With PBE0, we obtain for the (W_In–Sn_Ga) defect complex in IGZO (InGaZnO4) (No. 10) (ordered mixed crystal) (remark: Sn_Ga–W_In(+4) can rearrange into a lower defect; Sn_Ga–W_In(+4) may not be converged; Sn_Ga–W_In(+3) can rearrange into a lower defect) a (+3/+4) charge transition level above the VBM of 2.20 eV.
Calculations on Al_Be in Ag2BeSnSe4 (No. 82) with DD-RSH-CAM yield a (0/+1) charge transition level above the VBM of 1.75 eV and a (0/+1) charge transition level below the CBM of 0.02 eV.
With r2SCAN+rVV10 with HSE06 band edges, we obtain for Al_Zn in stannite-type Cu2ZnSiTe4 (remark: further charges may be stable) a (0/+1) charge transition level above the VBM of 1.01 eV and a (0/+1) charge transition level below the CBM of 0.02 eV.
Calculations on Cl on O's site in Li2PdO2 (Immm) with r2SCAN with HSE06 band edges (remark: further charges may be stable) yield a (0/+1) charge transition level above the VBM of 2.09 eV and a (0/+1) charge transition level below the CBM of 1.10 eV.
With r2SCAN with HSE06 band edges, we obtain for Li on Ca's site in CaZrSi2O7 (C2) (remark: further charges may be stable) a (−1/0) charge transition level above the VBM of 1.49 eV and a (−1/0) charge transition level below the CBM of 5.11 eV.
Calculations on Sn on Bi's site in tetragonal scheelite BiVO4 (I41/a) with HSE06 yield a (−1/+1) charge transition level above the VBM of 2.06 eV and a (−1/+1) charge transition level below the CBM of 1.22 eV.
Calculations on Ag_Si in amorphous O66.67Si33.33 (mean of the individual site values) with HSE06 (remark: this method failed its lab check; a learned potential made the glass; HSE06 spreads holes too much in silica) yield a (−1/0) charge transition level above the VBM of 2.43 eV, a (−1/0) charge transition level below the CBM of 5.06 eV, a (−2/−1) charge transition level above the VBM of 4.71 eV and a (−2/−1) charge transition level below the CBM of 2.78 eV.
Calculations on the (Ta_Hf–Sc_Hf) defect complex in monoclinic hafnium dioxide (No. 14) with r²SCAN yield a (−1/0) charge transition level above the VBM of 4.09 eV and a (−2/−1) charge transition level above the VBM of 4.54 eV.
With r2SCAN with HSE06 band edges, we obtain for V_In in ordered In0.75Ga0.25P (No. 215) (remark: further charges may be stable) a (+1/+3) charge transition level above the VBM of 0.26 eV, a (+1/+3) charge transition level below the CBM of 1.31 eV, a (−3/+1) charge transition level above the VBM of 1.07 eV and a (−3/+1) charge transition level below the CBM of 0.50 eV.
Calculations on Al_Be in beryllium hypophosphite (Be(H2PO2)2) (No. 92) with r2SCAN+rVV10 with HSE06 band edges yield a (0/+1) charge transition level above the VBM of 5.63 eV, a (0/+1) charge transition level below the CBM of 1.88 eV, a (−1/0) charge transition level above the VBM of 5.78 eV and a (−1/0) charge transition level below the CBM of 1.74 eV.
Calculations on As_O in ordered Hf0.5Zr0.5O2 (No. 4) (Wyck. 2a, frac. coords. 0.43 0.14 0.37) with HSE06 (remark: further charges may be stable) yield a (+1/+3) charge transition level above the VBM of 2.58 eV, a (+1/+3) charge transition level below the CBM of 3.15 eV, a (0/+1) charge transition level above the VBM of 3.29 eV, a (0/+1) charge transition level below the CBM of 2.44 eV, a (−1/0) charge transition level above the VBM of 3.32 eV and a (−1/0) charge transition level below the CBM of 2.42 eV.
With DD-RSH-CAM, we obtain for Li_Sr in Sr2ZrO4 (No. 55) a (0/+1) charge transition level above the VBM of 1.32 eV, a (0/+1) charge transition level below the CBM of 5.23 eV, a (−1/0) charge transition level above the VBM of 2.04 eV and a (−1/0) charge transition level below the CBM of 4.51 eV.